Simulation summary

[r²SCAN] rhombohedral Cr₃Ta₂Ge (R3̄m, no. 166): electrons per atom (filled shells, Ta 5d) = 4.0, band centre from the Fermi level (filled shells, Ta 5d) = -2.31 eV, electrons per atom (filled shells, Cr 3d) = 5.2, band centre from the Fermi level (filled shells, Cr 3d) = -2.10 eV, electrons per atom (filled shells, Ge 4s) = 1.2, band centre from the Fermi level (filled shells, Ge 4s) = -10.24 eV
[r²SCAN] rhombohedral Cr₈FeZn₃Se₁₆ (R3m, no. 160): electrons per atom (filled shells, Zn 3d) = 10, band centre from the valence band top (filled shells, Zn 3d) = -7.44 eV, electrons per atom (filled shells, Fe 3d) = 6.4, band centre from the valence band top (filled shells, Fe 3d) = -3.22 eV, electrons per atom (filled shells, Cr 3d) = 4.7, band centre from the valence band top (filled shells, Cr 3d) = -2.60 eV
[r²SCAN] tetragonal Zn₅AgRh₄ (P4/mmm, no. 123): electrons per atom (filled shells, Rh 4d) = 8.7, band centre from the Fermi level (filled shells, Rh 4d) = -2.04 eV, electrons per atom (filled shells, Ag 4d) = 9.9, band centre from the Fermi level (filled shells, Ag 4d) = -5.46 eV, electrons per atom (filled shells, Zn 3d) = 10, band centre from the Fermi level (filled shells, Zn 3d) = -6.96 eV
[r2SCAN+rVV10] orthorhombic La₃BSe₆ (Cmc2₁, no. 36): electrons per atom (filled shells, La 5d) = 1.8, electrons per atom (filled shells, La 4f) = 0.2, band centre from the valence band top (filled shells, La 4f) = -1.16 eV, electrons per atom (filled shells, B 2p) = 2.3, electrons per atom (filled shells, Se 4p) = 4.5, band centre from the valence band top (filled shells, Se 4p) = -1.98 eV